DFT results

orthorhombic V3AsN in Cmcm by DFT (r2SCAN) => conventional cell volume 236.9 Å³, number of formula units Z 4
tetragonal LiSrAs in P4/nmm by DFT-PBEsol => unit-cell volume (6 atoms) 136.7 Å³
cubic InGaSb2 in F-43m by WC => unit-cell volume 2059 Å³, number of formula units Z 16, volume per atom 32.17 Å³
trigonal HfPI in P3m1 by PBE+D3(BJ) => volume of the conventional unit cell (3 atoms) 78.44 Å³
NiPt in Pm-3m by DFT-PBEsol => unit cell volume (Z = 1) 25.47 Å³
Pt3AlO2 in R-3m by DFT (r2SCAN) => unit-cell volume (hexagonal axes, 18 atoms) 223.9 Å³
cubic La3YAl4O12 in Im-3m by DFT-PBEsol => unit cell volume 422.5 Å³, number of formula units Z 2
monoclinic Na4CuO3 in Cc by r2SCAN+U => unit cell volume (32 atoms) 461.1 Å³
cubic Pd7Tl in Fm-3m by DFT (r2SCAN) => unit cell volume 502.1 Å³, number of formula units Z 4
monoclinic AuCu3Sn4 in C2/m by DFT (r2SCAN) => unit cell volume (16 atoms) 314.9 Å³, volume per atom 19.68 Å³
NbIr3 in Pm-3m by DFT (r2SCAN) => volume of the unit cell (Z = 1) 59.29 Å³
B1 calcium telluride by PBE+SOC => unit cell volume 263.1 Å³, number of atoms in the cell 8